Simulation summary

| compound | space group | functional | result |
|---|---|---|---|
| AlBIr2 | #63 | PET-OMat-S (machine-learned potential) | unit cell volume 198.2 Å³; number of atoms in the cell 16 |
| BeKO4V | #82 | DFT-r2SCAN | cell volume V 209.4 Å³; number of atoms in the cell 14 |
| AlGa6La8Tl | #42 | PET-OMAD-S (machine-learned potential) | cell volume (Z = 4) 1763 Å³ |
| ZrNb3C2N2 | P4/mmm | r2SCAN+SOC | conventional cell volume 90.88 Å³; number of atoms in the cell 8; volume per atom 11.36 Å³ |
| Mg2Zn4S4TeSe | Cm | DFT-PBEsol | conventional cell volume 535.3 Å³; number of atoms in the cell 24 |
| orthorhombic perovskite barium hafnium sulfide | - | DFT-r2SCAN | cell volume V (20 atoms) 490.7 Å³ |
| CuCo3 | P4/mmm | EAM (force field) | unit cell volume 45.26 Å³; number of formula units Z 1 |
| Sn3SiGe2N8 | Cm | DFT-HSE06 | volume of the unit cell 312.1 Å³; number of atoms in the cell 28; volume per atom 11.15 Å³ |